{"compound": "beta-TaNO", "space_group": "P21/c", "method": "r2SCAN", "frequency of the lowest Γ-point optical mode (negative values denote imaginary frequencies) [cm^-1]": 129.7, "average lattice thermal conductivity at 300 K [W/(m·K)]": 24.80, "isotropic average of the lattice thermal conductivity tensor at 300 K in the absence of isotopic disorder [W/(m·K)]": 24.82}
{"compound": "rubidium cadmium iridium hydride (RbCdIrH6)", "space_group": "F-43m", "method": "N12", "frequency of the lowest Γ-point optical mode (negative values denote imaginary frequencies) [cm^-1]": -48.10, "mean high-frequency relative permittivity": 5.213, "mean long-wavelength refractive index": 2.283, "double refraction (ne − no)": 0.000}
{"compound": "Sc2Ge2Te5", "space_group": "Cm", "method": "PET-MAD-S 1.6 (machine-learned potential)", "frequency of the lowest Γ-point optical mode (negative values denote imaginary frequencies) [cm^-1]": -64.87}
{"compound": "Li2CdSiSe2STe", "space_group": "Cm", "system": "+2.4% biaxial strain in the (001) plane, other dimensions held", "method": "r2SCAN", "frequency of the lowest Γ-point optical mode (negative values denote imaginary frequencies) [cm^-1]": 56.86, "mean high-frequency relative permittivity": 5.383, "mean long-wavelength refractive index": 2.320}
{"compound": "copper oxide (CuO)", "space_group": "P42/mmc", "method": "HSE06", "frequency of the lowest Γ-point optical mode (negative values denote imaginary frequencies) [cm^-1]": 176.8}
{"compound": "ordered Ga0.6Al0.4P0.6As0.4", "space_group": "R3m", "method": "r2SCAN", "frequency of the lowest Γ-point optical mode (negative values denote imaginary frequencies) [cm^-1]": 55.53, "average lattice thermal conductivity at 300 K [W/(m·K)]": 34.80, "in-plane (⊥ c) lattice thermal conductivity at 300 K [W/(m·K)]": 41.34, "phonon thermal conductivity along the c-axis at 300 K [W/(m·K)]": 21.73, "isotropic average of the lattice thermal conductivity tensor at 300 K in the absence of isotopic disorder [W/(m·K)]": 35.51}
{"compound": "TaPd", "space_group": "P4/nmm", "system": "+0.8% uniaxial strain along [100]", "method": "PBEsol", "frequency of the lowest Γ-point optical mode (negative values denote imaginary frequencies) [cm^-1]": 133.1}
{"compound": "chalcopyrite AgTlSe2", "space_group": "I-42d", "method": "WC", "frequency of the lowest Γ-point optical mode (negative values denote imaginary frequencies) [cm^-1]": 20.05}
{"compound": "ordered SnS1.5Te0.5", "space_group": "P-3m1", "system": "-0.5% biaxial strain in the (0001) plane", "method": "SevenNet-0+D3(BJ) (machine-learned potential)", "frequency of the lowest Γ-point optical mode (negative values denote imaginary frequencies) [cm^-1]": 44.00}
{"compound": "Mg-Zr-Au-Zn compound MgZrAuZn", "space_group": "F-43m", "method": "r2SCAN", "frequency of the lowest Γ-point optical mode (negative values denote imaginary frequencies) [cm^-1]": 99.18}
{"compound": "Ba-In-Ga compound BaInGa3", "space_group": "I-4m2", "method": "HSE06", "frequency of the lowest Γ-point optical mode (negative values denote imaginary frequencies) [cm^-1]": 30.27}
{"compound": "KScTe2", "space_group": "P63/mmc", "method": "HSEsol", "frequency of the lowest Γ-point optical mode (negative values denote imaginary frequencies) [cm^-1]": 31.84}
{"compound": "yttrium lutetium indium oxide (YLuInO2)", "space_group": "I4mm", "method": "HSE06", "frequency of the lowest Γ-point optical mode (negative values denote imaginary frequencies) [cm^-1]": 54.46}
{"compound": "InGa5P5Sb", "space_group": "P3m1", "system": "+1.2% biaxial strain in the (0001) plane", "method": "SevenNet-0 (machine-learned potential)", "frequency of the lowest Γ-point optical mode (negative values denote imaginary frequencies) [cm^-1]": 30.71}
{"compound": "lithium yttrium bismuth telluride (Li2YBiTe4)", "space_group": "P2/m", "method": "PBEsol", "frequency of the lowest Γ-point optical mode (negative values denote imaginary frequencies) [cm^-1]": 32.03, "mean high-frequency relative permittivity": 12.28, "mean long-wavelength refractive index": 3.504}
{"compound": "ordered Sc0.5Ga0.5N", "space_group": "R-3m", "system": "+1% uniaxial strain along [0001]", "method": "r2SCAN", "remark": "doubtful: the pseudopotential, basis or grid may have caused an error", "frequency of the lowest Γ-point optical mode (negative values denote imaginary frequencies) [cm^-1]": 120.3}
{"compound": "ordered Hf0.5Zr0.5B", "space_group": "P4/mmm", "system": "on the lattice of HfZrC2", "method": "PET-MAD-S 1.6 (machine-learned potential)", "frequency of the lowest Γ-point optical mode (negative values denote imaginary frequencies) [cm^-1]": 158.6}
{"compound": "GaAlB2Sb4", "space_group": "Pmm2", "system": "+1% biaxial strain in the (001) plane", "method": "optPBE-vdW", "frequency of the lowest Γ-point optical mode (negative values denote imaginary frequencies) [cm^-1]": 63.72}
{"compound": "Cu2HgZrSe2Te2", "space_group": "Fmm2", "method": "PBEsol", "frequency of the lowest Γ-point optical mode (negative values denote imaginary frequencies) [cm^-1]": 22.17}
{"compound": "Ta-Nb-Co-Ni compound TaNbCo3Ni3", "space_group": "Amm2", "method": "PET-OMat-S (machine-learned potential)", "frequency of the lowest Γ-point optical mode (negative values denote imaginary frequencies) [cm^-1]": 107.1}
{"compound": "molybdenum nitride (MoN)", "space_group": "P63/mmc", "method": "LDA", "frequency of the lowest Γ-point optical mode (negative values denote imaginary frequencies) [cm^-1]": 117.7}
{"compound": "BAl4AsSb4", "space_group": "Imm2", "method": "PET-OMAD-S (machine-learned potential)", "frequency of the lowest Γ-point optical mode (negative values denote imaginary frequencies) [cm^-1]": 47.39}
{"compound": "cesium rubidium copper antimonide (Cs3Rb2CuSb2)", "space_group": "R-3m", "system": "+4.5% shear strain between [0001] and [11-20]", "method": "PBEsol", "frequency of the lowest Γ-point optical mode (negative values denote imaginary frequencies) [cm^-1]": 31.70, "mean high-frequency relative permittivity": 7.230, "mean long-wavelength refractive index": 2.689}
{"compound": "ordered Cs0.5Rb0.5LiHgTe2", "space_group": "Cmm2", "method": "r2SCAN", "frequency of the lowest Γ-point optical mode (negative values denote imaginary frequencies) [cm^-1]": 25.02, "mean high-frequency relative permittivity": 5.032, "mean long-wavelength refractive index": 2.243}